{"formula": "Ru2Co", "sg": "P-62m, #189", "xc": "PBE", "cell volume (Z = 2) [Å³]": 76.22}